Simulation summary

Q: What does BLYP give for Pt6SiSb in P4/mmm, tetragonal?
A: The unit cell volume is 137.7 Å³, the number of formula units Z is 1 and the volume per atom is 17.21 Å³.

Task: estimate the DFT-HSE06 result for BaSrFe2S6 in Fm-3m, cubic (remark: doubtful).
Answer: cell volume V 850.4 Å³ and number of formula units Z 4

Q: What does MACE-MPA-0 (machine-learned potential) give for Y7Co2Te2 in Imm2, orthorhombic?
A: The unit cell volume is 579.8 Å³, the number of formula units Z is 2 and the volume per atom is 26.35 Å³.

Task: estimate the DFT-PBE result for MnFePtPd in Pmmm (remark: not the ground state).
Answer: volume of the unit cell 57.86 Å³, number of atoms in the cell 4 and volume per atom 14.46 Å³

Task: estimate the PET-OMAD-S (machine-learned potential) result for Pd7Zn in Fm-3m, cubic.
Answer: volume of the conventional unit cell 459.4 Å³ and number of formula units Z 4

Q: What does SG4 give for Zr2InAl in P4/mmm?
A: The conventional cell volume is 80.24 Å³ and the number of atoms in the cell is 4.

Task: estimate the DFT-r2SCAN result for SrLa5Ni2N6 in P4mm, tetragonal.
Answer: unit cell volume (Z = 1) 247.7 Å³

Task: estimate the DFT-HSE06 result for ZrIrPtAu in Pmmm, orthorhombic.
Answer: volume of the conventional unit cell (4 atoms) 65.36 Å³

Task: estimate the DFT-r2SCAN result for Rb2CaZnF6 in Fm-3m, cubic.
Answer: conventional cell volume 626.1 Å³ and number of atoms in the cell 40

Q: What does DFT-PBEsol give for MnNi5 in Imm2, orthorhombic (remark: not the ground state)?
A: The cell volume is 127.1 Å³ and the number of atoms in the cell is 12.

Q: What does DFT-PBEsol give for Hf3NbFe4 in P4/mmm, tetragonal?
A: The volume of the conventional unit cell (8 atoms) is 116.4 Å³.

Task: estimate the PBE0 result for strontium magnesium tetrafluoride in Cmcm, orthorhombic.
Answer: unit-cell volume 331.9 Å³, number of atoms in the cell 24 and volume per atom 13.83 Å³